First-principles data

1. Sr₂Ir₃AgGe₄ (P-4m2): DFT (r2SCAN) plasma energy ħω_p 3.83 eV, rms Fermi velocity ⟨v_F²⟩^(1/2) 4.39 ×10⁵ m/s, interconnect figure of merit ρλ 15.8 ×10⁻¹⁶ Ω m², lowest free-carrier plasma energy 2.55 eV, highest plasma frequency ωp in any direction 4.34 eV, resistivity × MFP along the best axis 12.6 ×10⁻¹⁶ Ω m²
2. AlInN₂(010) (Pmc2₁) [wurtzite (10-10)]/SrMoO₄(101) (I4₁/a) interface: r2SCAN+rVV10 work per unit area to separate the interface into two free surfaces 0.90 J/m^2, minimum distance across the interface d_min 2.21 angstrom, dipole potential step across the interface 1.36 eV
3. monoclinic As2Se3 (P21/c): r2SCAN+D4 computed band gap Eg of an isolated single layer 2.09 eV
4. CaHfSi₂O₇ (C2): DFT (r2SCAN) peak electromechanical coupling k² of the shear thickness mode 11.7 %, maximum effective transverse piezoelectric coefficient e31,f 1.47 C/m², maximum thin-film energy harvesting figure of merit 16.0 GPa
5. HfCo₄As₂ (P4₂/mnm): DFT (r2SCAN) magnitude of e²qQ/h at the Co site 26.5 MHz, highest nuclear quadrupole resonance frequency of cobalt 5.25 MHz, Vzz(As) -2.59 ×10²¹ V/m², electric field gradient asymmetry η at the arsenic nucleus 0.69, magnitude of e²qQ/h at the As site 19.4 MHz, highest nuclear quadrupole resonance frequency of arsenic 10.5 MHz
6. Ni(111)/Co2Si-type Ni₂Si(100) interface: r2SCAN+rVV10 interfacial distance 1.62 angstrom
7. Hf₄BN₂ (R-3m): DFT (r2SCAN) bulk elastic modulus 210 GPa
8. W₂Ni₃Si (Amm2): DFT (r2SCAN) Vzz(Si) 2.06 ×10²¹ V/m², electric field gradient asymmetry η at the silicon nucleus 0.17
9. La₂Rh₃ (Cmce): DFT (r2SCAN) per-atom electron population of the occupied La(5d) states 2.1, centre of gravity of the occupied La 5d states with respect to the Fermi energy -2.36 eV, per-atom electron population of the occupied La(4f) states 0.2, centre of gravity of the occupied La 4f states with respect to the Fermi energy -1.77 eV, per-atom electron population of the occupied Rh(4d) states 8.3, centre of gravity of the occupied Rh 4d states with respect to the Fermi energy -2.24 eV
10. Pa₂MgSb₂N₂ (C2/m): DFT (r2SCAN) formation energy from the elements -1.31 eV per atom
11. TlHPbF₆ (P1): HSE06+BSE binding energy of the lowest zero-momentum exciton 1.051 eV, excitation energy of the lowest-lying bright excitonic state 1.819 eV
12. SrPbGe₂O₆ (Fm-3m), uniaxial strain ∥ [111]: +0.75%: SCAN0 computed minimum direct band gap 2.911 eV
13. Mg3ZnSi2O8 (R-3m): DFT (r2SCAN) lattice constant a 5.736 angstrom, unit-cell parameter c 13.90 angstrom, mass density 4.056 g cm⁻³, mean nearest-neighbour distance 1.778 angstrom
14. CaSnVF₆ (P-31c): r2SCAN+U average electron effective mass 0.87 m0
15. TiMnPtAl (F-43m), 600 K: DFT (r2SCAN) cutoff frequency for 50% of the phonon heat transport in 100 nm grains 95 cm^-1, cutoff frequency for 90% of the phonon heat transport in 100 nm grains 287 cm^-1
16. MnCu₄Zn (C2/m): DFT (r2SCAN) DOS at the Fermi level 0.28 per eV per atom
17. MgInGa (P-62m): DFT (r2SCAN) Vzz(Mg) 0.52 ×10²¹ V/m², electric field gradient asymmetry η at the magnesium nucleus 0.43, magnitude of e²qQ/h at the Mg site 2.51 MHz, highest nuclear quadrupole resonance frequency of magnesium 0.729 MHz, Vzz(In) 3.54 ×10²¹ V/m², electric field gradient asymmetry η at the indium nucleus 0.72
18. Cu2GePbP4 (I-4): DFT (r2SCAN) cell volume per atom 20.3 Å3/atom
19. YPd5Al2 (I4/mmm): DFT (r2SCAN) Vzz(Y) -2.07 ×10²¹ V/m², electric field gradient asymmetry η at the yttrium nucleus 0.00, Vzz(Al) -0.64 ×10²¹ V/m², electric field gradient asymmetry η at the aluminum nucleus 0.00, magnitude of e²qQ/h at the Al site 2.26 MHz, highest nuclear quadrupole resonance frequency of aluminum 0.677 MHz
20. amorphous Si–Ba–Mg–O–N (30.9 at.% Si, 8.2 at.% Ba, 3.9 at.% Mg, 23.4 at.% O and 33.7 at.% N): r2SCAN+rVV10 (remark: a learned potential made the glass) average Z*(Ba) 2.68 e, average Z*(Mg) 1.99 e, average Z*(N) -2.31 e, average Z*(O) -2.00 e, average Z*(Si) 3.06 e
21. LiRbK₂OI₂ (I4mm): DFT (LDA) minimum optical phonon frequency ω_min at the Γ point (imaginary modes negative) -25.44 cm^-1
22. Zr2Ti2In3 (Cmmm): DFT (r2SCAN) Vzz(Zr) 4.39 ×10²¹ V/m², electric field gradient asymmetry η at the zirconium nucleus 0.36, magnitude of e²qQ/h at the Zr site 18.7 MHz, highest nuclear quadrupole resonance frequency of zirconium 5.47 MHz, Vzz(Ti) 1.35 ×10²¹ V/m², electric field gradient asymmetry η at the titanium nucleus 0.26
23. SrRuIrB₂ (I-4m2): DFT (r2SCAN) magnitude of e²qQ/h at the Ru site 150 MHz, highest nuclear quadrupole resonance frequency of ruthenium 45.1 MHz, Vzz(B) 1.81 ×10²¹ V/m², magnitude of e²qQ/h at the B site 1.77 MHz, highest nuclear quadrupole resonance frequency of boron 0.887 MHz
24. La₂MnCuN (P4/mmm): DFT (r2SCAN) per-atom electron population of the occupied La(5d) states 2.2, centre of gravity of the occupied La 5d states with respect to the Fermi energy -1.99 eV, per-atom electron population of the occupied La(4f) states 0.2, centre of gravity of the occupied La 4f states with respect to the Fermi energy -1.93 eV, per-atom electron population of the occupied Mn(3d) states 5.4, centre of gravity of the occupied Mn 3d states with respect to the Fermi energy -2.90 eV
25. GaTa₂V₂Se₈ (Imm2): DFT (r2SCAN) bulk elastic modulus 60 GPa
26. Li2Nb2OsIrGa2 (P-4m2): DFT (r2SCAN) cell volume per atom 14.4 Å3/atom
27. vertical WSe₂/HfS₃ heterostructure of monolayers: r2SCAN+rVV10 with HSE06 band edges conduction band lineup (WSe₂ measured from HfS₃) 1.07 eV
28. TiZn₅ (Cmmm): DFT (r2SCAN) average partial charge on titanium by Bader partitioning 1.21 e, average partial charge on zinc by Bader partitioning -0.24 e
29. Mn₁₃Fe₃ (Amm2): DFT (r2SCAN) cell volume per atom 13.5 Å3/atom
30. IrPd₃Pt₄ (I4/mmm): DFT (r2SCAN) per-atom electron population of the occupied Ir(5d) states 7.9, centre of gravity of the occupied Ir 5d states with respect to the Fermi energy -3.16 eV, per-atom electron population of the occupied Pd(4d) states 9.2, centre of gravity of the occupied Pd 4d states with respect to the Fermi energy -2.86 eV, per-atom electron population of the occupied Pt(5d) states 8.9, centre of gravity of the occupied Pt 5d states with respect to the Fermi energy -3.40 eV
31. BaCu₂Al (R-3m), (10-10) surface, slab thickness = 12.3 Å: HSE12 vacuum work function 3.09 eV
32. Y₂O₂(CO₃) (Ama2): DFT (r2SCAN) 44 component of the elastic stiffness tensor in Voigt notation 37.6 GPa, 55 component of the elastic stiffness tensor in Voigt notation 80.4 GPa, 66 component of the elastic stiffness tensor in Voigt notation 65.1 GPa